Calculated properties

- orthorhombic CaNiFeO(PO4)2 [Pnma]: r2SCAN+U magnetisation 0.28 T
- amorphous LaAlO3, Al vacancy defect, mean of the individual site values: DFT-HSE06 (remark: this method missed its lab check; a learned potential made the glass) vertical level above valence band (charge -2 to -3) 3.15 eV, vertical level below conduction band (charge -2 to -3) 2.12 eV